Simulation summary

Calculations on NdIrIn2 [Cmcm] with r²SCAN yield a plasma frequency along the a axis of 4.0 eV, a b-axis plasma energy of 3.6 eV and a c-axis plasma frequency of 4.3 eV.

Calculations on KRh2As2 [I4/mmm] with r²SCAN yield an unscreened plasma energy ħω_pl of 3.4 eV, a r.m.s. band velocity at the Fermi level of 0.57 ×10⁶ m/s, a N(E_F) for both spins of 0.29 per eV per atom, an EPC constant λ of 0.25, a transport EPC parameter of 0.25 and a median phonon energy weighted by α_tr²F(ω)/ω of 16 meV.

Calculations on Y6In3O2 [I4/mmm] with r²SCAN yield a plasma frequency along the a axis of 2.3 eV and a c-axis plasma frequency of 0.70 eV.

With r²SCAN, we obtain for molybdenum nickel boride (Mo2NiB2) [Immm] a plasma frequency along the a axis of 3.2 eV, a b-axis plasma energy of 3.5 eV and a c-axis plasma frequency of 3.3 eV.

Calculations on Pd2PtAg [Cmmm] with r²SCAN yield an unscreened plasma energy ħω_pl of 6.4 eV, a r.m.s. band velocity at the Fermi level of 0.49 ×10⁶ m/s, an electron–phonon coupling-weighted log-average phonon energy ħω_log of 12 meV, a ħω̄_2 of 14 meV, a λ⟨ω²⟩ of 55 meV² and a phonon energy at 50% of the integrated e-ph coupling strength λ of 13 meV.

Calculations on Li3Hg [Fm-3m] with r²SCAN yield an unscreened plasma energy ħω_pl of 6.8 eV, a r.m.s. band velocity at the Fermi level of 0.88 ×10⁶ m/s, a N(E_F) for both spins of 0.39 per eV per atom, an EPC constant λ of 0.82, a transport EPC parameter of 0.85 and a median phonon energy weighted by α_tr²F(ω)/ω of 5.2 meV.

With PBEsol + SOC, we obtain for TaV4W [F-43m] an unscreened plasma energy ħω_pl of 3.5 eV, a r.m.s. band velocity at the Fermi level of 0.49 ×10⁶ m/s, a N(E_F) for both spins of 0.27 per eV per atom, an EPC constant λ of 0.14, a transport EPC parameter of 0.15 and a median phonon energy weighted by α_tr²F(ω)/ω of 32 meV.